DFT results

OFR2 predicts that Pt4AlGe3 in Pmn21, No. 31 has a conventional cell volume (Z = 2) of 255.4 Å³.

MACE-MPA-0 (machine-learned potential) predicts that MgAl2SnO6 in R32, No. 155 has a conventional cell volume (hexagonal axes, 30 atoms) of 296.4 Å³.

r2SCAN gives YPt2Al9 in I41/amd, No. 141 a unit-cell volume of 799.7 Å³, a number of atoms in the cell of 48 and a volume per atom of 16.66 Å³.

r2SCAN gives La2Pd2Ge in Immm a cell volume (10 atoms) of 227.4 Å³.

r2SCAN predicts that NaBi7Cu7TcO8Se8 in Pm, No. 6 has a conventional cell volume (32 atoms) of 569.9 Å³.

GFN1-xTB (tight binding) gives TiO2 (titania) in P3121, No. 152 a unit cell volume of 153.2 Å³, a number of formula units Z of 3 and a volume per atom of 17.02 Å³.

r2SCAN+rVV10 predicts that Rb2PtAs2 in Cmcm, No. 63 has a volume of the unit cell (Z = 4) of 598.0 Å³.

vdW-DF gives HgPtCl6 in C2/m, No. 12 a cell volume (16 atoms) of 431.4 Å³.

PBEsol predicts that HfTaTc in Cmcm, No. 63 has a unit cell volume of 206.2 Å³ and a number of atoms in the cell of 12.

PBEsol predicts that MgZn3V2O8 in R-3m, No. 166 has a conventional cell volume (hexagonal axes) of 439.9 Å³, a number of formula units Z of 3 and a volume per atom of 10.47 Å³.

PET-MAD-S 1.6 (machine-learned potential) predicts that In4Sb3As in P-43m, No. 215 has a unit cell volume of 265.9 Å³ and a number of atoms in the cell of 8.

PBEsol+D3(BJ) predicts that AlSiCN in P3m1 has a volume of the unit cell (Z = 1) of 41.37 Å³ and a volume per atom of 10.34 Å³.

r2SCAN+rVV10 predicts that Mg2SbI in I-42d, No. 122 has a unit cell volume of 568.6 Å³, a number of atoms in the cell of 16 and a volume per atom of 35.54 Å³.

r2SCAN predicts that Ac2AgO4 in I4/mmm, No. 139 has a unit cell volume (Z = 2) of 232.7 Å³.

PBEsol predicts that LaScO3 (lanthanum scandium oxide) in P21/m, No. 11 has a unit-cell volume (Z = 2) of 155.8 Å³.

PBEsol predicts that NbZr2CN2 in Imm2, No. 44 has a volume of the conventional unit cell (12 atoms) of 139.3 Å³ and a volume per atom of 11.61 Å³.

r2SCAN gives NiAl2 in Fm-3m, No. 225 a volume of the unit cell (12 atoms) of 179.3 Å³ and a volume per atom of 14.94 Å³.

r2SCAN+rVV10 gives Li5NI2 in Immm, No. 71 a cell volume V (16 atoms) of 319.7 Å³.

PET-OMat-S (machine-learned potential) predicts that Zr6IrSe2 in P-62m, No. 189 has a volume of the unit cell of 181.8 Å³ and a number of atoms in the cell of 9.

r2SCAN gives La2YSn in P4/mmm a cell volume of 122.8 Å³ and a number of formula units Z of 1.

r2SCAN predicts that ZrTiSi2 in Pmn21, No. 31 has a cell volume of 129.8 Å³, a number of atoms in the cell of 8 and a volume per atom of 16.23 Å³.

PBE gives TlGaTe2 (thallium gallium ditelluride) in R-3m, No. 166 a unit cell volume (hexagonal axes, 12 atoms) of 360.4 Å³.

BEEF-vdW gives Hf3MoW2N6 in R32, No. 155 a unit cell volume (hexagonal axes) of 460.8 Å³ and a number of atoms in the cell of 36.

r2SCAN+rVV10 gives Ta3Pd3Te14 in P21/m a conventional cell volume (Z = 2) of 1094 Å³.

r2SCAN predicts that In2AlGaP2As2 in P2 has a cell volume V of 193.1 Å³, a number of formula units Z of 1 and a volume per atom of 24.13 Å³.

r2SCAN predicts that Ge3O4(AsO4) in P-4 has a unit cell volume of 199.6 Å³ and a number of atoms in the cell of 12.

LDA predicts that ReO3-type scandium trifluoride has a volume of the unit cell (Z = 1) of 62.72 Å³.

r2SCAN gives LaW2Si2C in P4/mmm, No. 123 a cell volume (Z = 1) of 98.30 Å³.

rev-vdW-DF2 gives vacancy-ordered double perovskite cesium hexabromopalladate in Fm-3m, No. 225 a unit cell volume (Z = 4) of 1187 Å³.

LDA predicts that CeFeSi2 in Cmcm, No. 63 has a unit cell volume of 256.4 Å³ and a number of formula units Z of 4.

PBE+D3(BJ) gives SiS2 (silicon(IV) sulfide) in P42/nmc, No. 137 a cell volume (Z = 2) of 122.8 Å³.

rev-vdW-DF2 predicts that Ge2SbScO5 in P3m1, No. 156 has a unit cell volume of 132.8 Å³ and a number of formula units Z of 1.